tetragonal Ac5RaSb2Te4 (space group P4/mmm, no. 123)
functional: r2SCAN+rVV10
shear modulus: 26 GPa
Young's modulus: 66 GPa

Cd5In2S8 (space group I-4m2)
functional: PBEsol+D3
hole mass (harmonic mean over directions): 0.480 m_e

rhombohedral BaMnSe2O8 (space group R-3, no. 148)
functional: r2SCAN+U and HSE06
static permittivity: 9

Ta2NiAs (space group P21/m)
functional: DFT-r2SCAN
remark: with spin-orbit coupling
energy above competing phases: 32 meV/atom

orthorhombic GaCu2HoSr2O7 (space group Ima2, no. 46)
functional: r2SCAN shifted to the HSE06 gap
refractive index at 589 nm (along a): 1.93
refractive index at 589 nm (along b): 2.37
refractive index at 589 nm (along c): 2.35

LaSnF7 (space group P21)
functional: DFT-r2SCAN
strongest infrared line: 548 cm-1
strongest infrared line's intensity: 432 km/mol
total infrared intensity: 2636 km/mol
highest polar longitudinal frequency: 629 cm-1

hexagonal Ti2PSb (space group P6_3/mmc, no. 194), -2% uniaxial strain along [11-20]
functional: LAK
volume: 18 Å³/atom

rhombohedral Sr6YCrB6O18 (space group R-3, no. 148), at 300 K
functional: r2SCAN+U
cubic forces at classical thermal displacements percent of harmonic: 14
four phonon percent of heat carrying phonons scattering: 8
tunnelling percent of conductivity: 17

CaBi2 (space group Cmcm)
functional: r2SCAN+rVV10
shear modulus: 21 GPa
Young's modulus: 55 GPa

cubic InMn4Ti (space group F-43m, no. 216)
functional: DFT-HSE06
remark: doubtful: it includes the strain energy of another functional's geometry
energy of formation: 0.1 eV/atom

Ta(110) on Al-ended AlB2(0001) (aluminium diboride structure)
functional: r2SCAN+rVV10
spacing: 2.12 Å

Ti2Cr2AlC3 (space group P63/mmc)
functional: DFT-PBEsol
net moment: 0.2 μB/atom

tetragonal Fe3O4 (space group I4_1/amd, no. 141), Sb on the Fe site (6-fold site), 1 in 12
functional: DFT-r2SCAN
lattice constant a: 6.057 Å
lattice constant c: 8.425 Å
mean distance from the doped site to its 6 nearest neighbours: 1.995 Å
change in volume per atom: 2.426 %

Ag2GeTe2S (space group Cmc21), F on Te's site
functional: r2SCAN+rVV10 with HSE06 band edges
zero phonon line (hole capture at charge 0): 0.49 eV
relaxation energy (hole capture at charge 0): 0.33 eV
mean phonon energy (hole capture at charge 0): 13 meV
lower bound on the Huang Rhys factor (hole capture at charge 0): 25.4
classical barrier to nonradiative capture (hole capture at charge 0): 0.02 eV

orthorhombic Co2MgSc2 (space group Immm, no. 71)
functional: DFT-r2SCAN
plasma frequency: 2.28 eV
rms Fermi velocity: 2.73 ×10⁵ m/s
resistivity times mean free path: 28.6 ×10⁻¹⁶ Ω m²
lowest plasma frequency: 1.84 eV
highest plasma frequency: 2.58 eV
resistivity times mean free path along best axis: 24.1 ×10⁻¹⁶ Ω m²

monoclinic Lu2Ge2O7 (space group C2/m, no. 12), Lu-on-Ge antisite
functional: the study of a defect in DD-RSH-CAM (with r2SCAN's lattice and size correction)
defect's donor level by DD-RSH-CAM, below the conduction-band bottom: 5.03 eV
defect's acceptor level by DD-RSH-CAM, above the valence-band top: 2.79 eV
defect's deepest level by DD-RSH-CAM, from the nearer band edge: 2.79 eV

Zr2RuGe2 (space group C2/m)
functional: DFT-r2SCAN
states at the Fermi level: 0.36 per eV per atom

orthorhombic HgAg2TlF8 (space group F222, no. 22)
functional: DFT-r2SCAN
energy of formation: -1.6 eV/atom

InRhO3 (space group Pnma), (100) surface, ending in 2 O over InO
functional: DFT-r2SCAN
surface energy: 1.7 J/m2

tetragonal HfZnN2 (space group I4_1/amd, no. 141), hole carriers
functional: r2SCAN with spin–orbit coupling
Seebeck coefficient at 900 K (doping 1e+18 per cm³): 704 μV/K
Seebeck coefficient at 900 K (doping 1e+19 per cm³): 506 μV/K
Seebeck coefficient at 900 K (doping 1e+20 per cm³): 310 μV/K
Seebeck coefficient at 900 K (doping 1e+21 per cm³): 127 μV/K

trigonal VMoSe2Te2 (space group P3m1, no. 156), Cr on the vanadium site, 1 in 4
functional: rVV10
substitution energy: 0.8 eV

Sr4Mg3Ag2 (space group C2/m)
functional: DFT-r2SCAN
permittivity at 633 nm (ε1): -11
permittivity at 633 nm (ε2): 8.0

monoclinic Mn(H2PO4)2·2H2O (space group P2_1/c, no. 14)
functional: r2SCAN+U+rVV10
field gradient Vzz (Mn): 0.83 ×10²¹ V/m²
field gradient's asymmetry (Mn): 0.64
quadrupole coupling size (Mn): 6.65 MHz
highest NQR line (Mn): 1.87 MHz
field gradient Vzz (P): 3.42 ×10²¹ V/m²
field gradient's asymmetry (P): 0.85

tetragonal PtRhTaTi (space group I-4m2, no. 119)
functional: DFT-r2SCAN
field gradient's asymmetry (Rh): 0.00